CsBr2 (#12) by hybrid DFT (HSE06) → theoretical bandgap energy 3.10 eV
GaSe2 (#43) by hybrid DFT (HSE06) → theoretical bandgap energy 0.00 eV
Y0.125Gd0.875TiO3 (#62), random solid solution by hybrid DFT (HSE06) → theoretical bandgap energy 2.08 eV
SnMg6SiNF (#216) by hybrid DFT (HSE06) → theoretical bandgap energy 0.00 eV
La2Ba2O5 (#14), (001) biaxial strain, ε_∥ = +1.5%, ε_⊥ = 0 by PBE0 → theoretical bandgap energy 5.94 eV
CrLi2P2O7 (#4) by hybrid DFT (HSE06) → theoretical bandgap energy 4.40 eV
LaLi3N2 (#206) by PBE0 → theoretical bandgap energy 3.32 eV
Al2PbTe (I-42d) by HSE06+D3 → theoretical bandgap energy 1.29 eV
ScZnKF6 (#74) by hybrid DFT (HSE06) → theoretical bandgap energy 6.90 eV
FeMnLa2O6 (#2) by hybrid DFT (HSE06) → theoretical bandgap energy 1.10 eV
RhN3O6 (#148) by hybrid DFT (HSE06) → theoretical bandgap energy 3.58 eV
AlTlSb2 (#122) by HSE06+D3 → theoretical bandgap energy 0.72 eV